In<sub>5</sub>N<sub>3</sub>As<sub>2</sub> (I4/mmm) / PET-OMAD-S (machine-learned potential) / unit cell volume (Z = 2): 350.5 Å³ / volume per atom: 17.52 Å³
Ba<sub>4</sub>PbBi<sub>3</sub>O<sub>12</sub> (C2/m) / r2SCAN / unit cell volume (40 atoms): 655.2 Å³
LuSc2AlO6 (R3) / r²SCAN+D3(BJ)-ATM / unit cell volume (hexagonal axes, 30 atoms): 336.5 Å³ / volume per atom: 11.22 Å³
CdIn4Sb4S (R3m) / r²SCAN+rVV10 / volume of the unit cell (hexagonal axes, Z = 3): 985.8 Å³
Sr<sub>2</sub>PaN<sub>3</sub> (Fddd) / r2SCAN / cell volume: 1661 Å³ / number of atoms in the cell: 96 / volume per atom: 17.30 Å³
Zr<sub>2</sub>Ni<sub>4</sub>ZnAl (P-3m1) / BEEF-vdW / volume of the conventional unit cell: 119.0 Å³ / number of atoms in the cell: 8
Zr2FeSi3 (P63/mmc) / r2SCAN / volume of the conventional unit cell: 174.1 Å³ / number of atoms in the cell: 12
K<sub>2</sub>GeF<sub>6</sub> (Fm-3m) / r2SCAN / unit-cell volume: 543.1 Å³ / number of formula units Z: 4 / volume per atom: 15.09 Å³
wurtzite AlN (P63mc) / PBE / unit cell volume (Z = 2): 42.67 Å³ / volume per atom: 10.67 Å³
Na<sub>4</sub>SnS<sub>4</sub> (P-42<sub>1</sub>c) / r2SCAN / cell volume V (18 atoms): 426.4 Å³
Cd<sub>4</sub>S<sub>2</sub>SeTe (P3m1) / BEEF-vdW / unit cell volume (8 atoms): 240.9 Å³
MgPtGa (P6<sub>3</sub>/mmc) / SCAN+rVV10 / volume of the conventional unit cell: 93.93 Å³ / number of atoms in the cell: 6
ScV<sub>2</sub>Ga<sub>4</sub> (I4/mmm) / r2SCAN / cell volume V: 214.2 Å³ / number of atoms in the cell: 14 / volume per atom: 15.30 Å³
Co<sub>2</sub>Al<sub>3</sub>Si (P4/nmm) / r2SCAN / unit cell volume (Z = 2): 170.3 Å³
2H-YCuO<sub>2</sub> / r2SCAN / cell volume (Z = 2): 122.5 Å³
Fe<sub>3</sub>Pt (Pm-3n) / r2SCAN / volume of the unit cell: 105.7 Å³ / number of atoms in the cell: 8
In<sub>3</sub>Ga<sub>2</sub>As<sub>2</sub>Sb<sub>3</sub> (R3m) / SevenNet-l3i5 (machine-learned potential) / conventional cell volume (hexagonal axes): 942.8 Å³ / number of atoms in the cell: 30
Sc<sub>2</sub>CoFeO<sub>6</sub> (R3) / PBE / cell volume (hexagonal axes): 304.5 Å³ / number of atoms in the cell: 30 / volume per atom: 10.15 Å³
rock-salt PbTe (Fm-3m) / RPBE / unit cell volume (Z = 4): 293.3 Å³
La2NiPdZn (Cm) / HSE06 / conventional cell volume (Z = 2): 219.4 Å³
BaSrCaRuO<sub>6</sub> (F-43m) / r²SCAN+rVV10 (remark: not the ground state) / cell volume V (40 atoms): 559.8 Å³ / volume per atom: 14.00 Å³
MgBeHg2S4 (I-42m) / PBEsol / unit cell volume: 340.2 Å³ / number of atoms in the cell: 16
Sn<sub>3</sub>Pb<sub>3</sub>Si<sub>2</sub> (P3m1) / r²SCAN+rVV10+SOC / unit-cell volume: 261.0 Å³ / number of formula units Z: 1 / volume per atom: 32.62 Å³
CaCl2 (Fm-3m) / r2SCAN / unit cell volume (Z = 4): 301.0 Å³